Computed values

Q: What does r²SCAN, for the best-conducting or the mean polarisation give for B1 Ir1 Na3 [P4/nmm, #129] (remark: above a zero of ε1 at 3.34 eV that is too damped to count)?
A: The energy of the lowest-lying plasmon mode for the most conducting or the mean polarization is 8.67 eV.

Q: What does r²SCAN, for the best-conducting or the mean polarisation give for Co3 Ni5 [P2/m, #10] (remark: above a zero of ε1 at 6.09 eV that is too damped to count)?
A: The energy of the lowest-lying plasmon mode for the most conducting or the mean polarization is 11.68 eV.

Task: estimate the r²SCAN, for the best-conducting or the mean polarisation result for Al1 Cu1 Ni1 [Cmcm, #63] (remark: above a zero of ε1 at 2.67 eV that is too damped to count).
Answer: energy of the lowest-lying plasmon mode for the most conducting or the mean polarization 16.91 eV

Task: estimate the PBEsol, for the best-conducting or the mean polarisation result for Nb1 Sn1 Ti2 [Cmcm, #63] (wavelength: 633, thickness: 10) (remark: above a zero of ε1 at 0.82 eV that is too damped to count).
Answer: energy of the lowest-lying plasmon mode for the most conducting or the mean polarization 17.69 eV

Q: What does r²SCAN, for the best-conducting or the mean polarisation give for Br1 Mo3 S3 [R-3, #148] (remark: above a zero of ε1 at 0.81 eV that is too damped to count)?
A: The energy of the lowest-lying plasmon mode for the most conducting or the mean polarization is 22.59 eV.